Simulation summary

- Ru2O5 (space group C2/m): r2SCAN and PBEsol+U highest infrared-active longitudinal optical mode frequency 840 cm^-1
- InSb3F18 (space group P-3c1): r2SCAN and r2SCAN+rVV10 highest infrared-active longitudinal optical mode frequency 727 cm^-1
- K2TiS3 (space group C2/c): r2SCAN and r2SCAN+rVV10 highest infrared-active longitudinal optical mode frequency 501 cm^-1
- Ca3CuRhO6 (space group C2/c): PBEsol+U highest infrared-active longitudinal optical mode frequency 639 cm^-1